When SrPd5Sn2 (Immm, no. 71) is calculated with r²SCAN, the zz component of the Sr electric-field-gradient tensor in its principal axis system is -3.53 ×10²¹ V/m², the asymmetry parameter η of the Sr EFG tensor is 0.87, the Sr quadrupolar coupling constant C_Q (absolute value) is 26.0 MHz, the frequency of the uppermost Sr NQR line is 4.06 MHz, the zz component of the Sn electric-field-gradient tensor in its principal axis system is 12.8 ×10²¹ V/m² and the asymmetry parameter η of the Sn EFG tensor is 0.44.
We ran r²SCAN on ordered LaCu2Sn0.5Ge1.5 (P-4m2, no. 115) and found that its elastic shear modulus is 44.8 GPa, its E is 116 GPa, its Poisson's ratio is 0.30, its D_calc is 7.63 g/cm³, its B is 96.3 GPa and its universal elastic anisotropy index is 0.15.
When the (100) NpCuPO surface (P4/nmm, no. 129) (7.4-Å-thick slab) is calculated with SevenNet-0 (machine-learned potential), the specific surface energy is 1.08 J m-2.
We ran HSE on AlBAs2 (R3m, no. 160) (-1% uniaxial strain parallel to [1-100]) and found that its calculated energy band gap is 1.02 eV.
We ran GGA-PBEsol on CsTiI3 (P6_3/mmc, no. 194) and found that its ΔE_f is -1.24 eV atom⁻¹.
When La2Rh3PdSn4 (P-4m2, no. 115) is calculated with r²SCAN, the optical dielectric constant (real part, 633 nm) is -0.71 and the dielectric loss factor ε″ at 633 nm wavelength is 12.
We ran r²SCAN on CsAuC2 (P4/mmm, no. 123) and found that its mean net atomic charge of Cs from Bader analysis is 0.85 e, its mean net atomic charge of Au from Bader analysis is 0.12 e and its mean net atomic charge of C from Bader analysis is -0.48 e.
We ran r²SCAN on the (001) CaBiCuS3 surface (P2_1/m, no. 11) (outermost layer S, subsurface S and Bi) and found that its direction-averaged surface stress (tensile positive) is 1.7 N/m.
When Pr2NiO4 (P42/ncm) (at 300 K) is calculated with r2SCAN+U, the 3rd-order/2nd-order force ratio in percent for thermal displacements with classical statistics is 15, the 100 × τ_4ph⁻¹/τ_total⁻¹ for heat-carrying modes is 9 and the percentage contribution of tunneling to thermal conductivity is 19.
When amorphous hafnium tantalum oxide (Ta/(Hf+Ta) = 0.46) is calculated with r2SCAN+rVV10 (remark: a learned potential made the glass), the ⟨Z*⟩ of Hf is 5.21 e, the ⟨Z*⟩ of O is -2.49 e and the ⟨Z*⟩ of Ta is 5.92 e.
When CoPtAl2 (P2_1, no. 4) is calculated with HSE, the volume per atom is 13.7 Å³ per atom.
When Sr2SiF8 (C2/m, no. 12) is calculated with r²SCAN, the dE_g/dP is 70.1 meV/GPa, the calculated band gap volume deformation potential is -4.43 eV, the calculated volume deformation potential of the minimum direct band gap is -4.43 eV and the B is 63.1 GPa.
We ran mBJ on SnPb5S3Te3 (Cm) and found that its optical transition energy (median) is 2.877 eV.
We ran r²SCAN on the (201) Mn2Co4B3 surface (Pmma, no. 51) and found that its specific surface energy is 2.61 J m-2.
When ordered GaAs0.875P0.125 (F-43m, no. 216) is calculated with r²SCAN, the gravimetric heat capacity (T = 300 K) is 0.333 J/(g K).
We ran r2SCAN+D3(BJ) on ordered CuSn0.5Ge0.5O3 (Pmm2, no. 25) ((001) biaxial strain, ε = -1%) and found that its lattice parameter a is 3.046 Å, its b lattice parameter is 7.701 Å, its lattice constant c is 4.997 Å, its D_calc is 5.871 g/cm³, its average nearest-neighbor distance is 1.878 Å and its shortest bond length from Sn to its first coordination sphere is 1.953 Å.
When tetragonal CsReO4 (I4_1/amd, no. 141) is calculated with GGA-PBEsol, the m_e* is 2.29 m₀.
We ran r2SCAN shifted to the HSE06 gap on KNiRhS3 (P21/m) and found that its real part of the refractive index at 589 nm with the electric field 20° off the a axis is 2.68, its refractive index for 589 nm light polarised parallel to the b-axis is 4.04 and its refractive index (589 nm, 44° from c) is 4.38.
We ran r²SCAN on ordered In0.25Al0.75Sb (I-42m, no. 121) ((100) biaxial strain, ε = -1%) (remark: without LO-TO splitting) and found that its highest-frequency Γ mode without LO–TO splitting is 330 1/cm.
We ran r²SCAN on the (011) SrFe2OS2 surface (Pmmn, no. 59) (outermost layer FeS2, subsurface Sr, from the bulk band edges) and found that its conduction band minimum below the vacuum level is 3.51 eV.
When VSb3Se8 (R-3m, no. 166) (T/K = 300) is calculated with r2SCAN+rVV10 (remark: metallic, and in good metals electrons carry most of the heat; the lattice part leaves out scattering by electrons, so may be too high), the a-axis lattice thermal conductivity of a single 100 nm grain is 5.1 W/mK, the intragrain lattice thermal conductivity along b for a grain size of 100 nm is 5.1 W/mK and the lattice thermal conductivity along the c axis within a single 100 nm grain is 0.68 W/mK.
When TiCuGaAl (Pmmm, no. 47) is calculated with r²SCAN, the volume-normalised absorption cross-section of a small spherical particle in water over 400–700 nm is 14 μm²/μm³ and the volume-normalised absorption cross-section of a small spherical particle in water over 700–1350 nm is 7.0 μm²/μm³.
We ran HSE on NaFeSiBO6 (P2_1, no. 4) and found that its calculated direct gap E_g^dir is 1.32 eV.
When TlCu(BF4)2 (R-3, no. 148) is calculated with r²SCAN, the m_e* (DOS) is 0.73 m₀, the electron effective density of states (Nc) at 300 K is 1.6e+19 per cm³, the energy separation between the two lowest conduction bands is 2.06 eV and the ΔE(VB1–VB2) is 0.00 eV.
When the InAsSb (Sb content 81.25%)/InAlSb (In content 68.75%) heterojunction on a (001) In0.6875Al0.3125Sb substrate is calculated with HSE06 with spin–orbit coupling (remark: a layer has next to no gap), the conduction band offset (In0.6875Al0.3125Sb relative to InAs0.1875Sb0.8125) is 0.571 eV, the valence band offset (InAs0.1875Sb0.8125 relative to In0.6875Al0.3125Sb) is 0.076 eV, the calculated E_g(InAs0.1875Sb0.8125) is -0.014 eV and the calculated E_g(In0.6875Al0.3125Sb) is 0.634 eV.
When Ti2FeAs (P2_1/m, no. 11) is calculated with r²SCAN, the ρλ along the worst axis is 26.8 ×10⁻¹⁶ Ω m².
When RuIr5Ga4 (P4/mmm, no. 123) is calculated with r²SCAN, the ħω_p is 5.46 eV, the RMS Fermi velocity is 5.84 ×10⁵ m/s, the resistivity–mean free path product (ρλ) is 10.6 ×10⁻¹⁶ Ω m², the minimum unscreened plasma frequency is 5.37 eV, the ħω_p (max) is 5.50 eV and the figure of merit ρλ along the optimal transport axis is 10.6 ×10⁻¹⁶ Ω m².
When ordered K0.75Li0.25Si (Pnma, no. 62) is calculated with r²SCAN, the electron mass parallel to the b-axis is 0.71 m₀, the m_e*[001] is 0.77 m₀ and the conduction-band effective mass along a is 1.3 m₀.
We ran r2SCAN+rVV10 on CuOsBr6 (C2/m, no. 12) and found that its electron mass parallel to the b-axis is 2.1 m₀ and its effective electron mass at 2° to the c direction is 5.0 m₀.
When NbNiB (Cmcm, no. 63) is calculated with r²SCAN, the upper limit of the phonon spectrum is 807 1/cm, the phonon band center is 333 1/cm, the Debye temperature θ_D from the average phonon frequency is 639 K, the widest phononic band gap is 210 1/cm, the vibrational zero-point energy is 61.9 meV atom⁻¹ and the mass-specific isochoric heat capacity at 298 K is 0.363 J/(g K).
We ran r²SCAN on BaZn2Ga6 (P4/mmm, no. 123) and found that its elastic shear modulus is 23.1 GPa, its E is 60.9 GPa, its Poisson's ratio is 0.32, its D_calc is 6.28 g/cm³, its B is 55.2 GPa and its universal elastic anisotropy index is 2.5.
When Sr3BiO6 (R-3, no. 148) is calculated with r²SCAN, the zz component of the Bi electric-field-gradient tensor in its principal axis system is -5.78 ×10²¹ V/m², the asymmetry parameter η of the Bi EFG tensor is 0.00, the Bi quadrupolar coupling constant C_Q (absolute value) is 59.0 MHz, the frequency of the uppermost Bi NQR line is 9.84 MHz, the zz component of the O electric-field-gradient tensor in its principal axis system is 6.20 ×10²¹ V/m² and the asymmetry parameter η of the O EFG tensor is 0.51.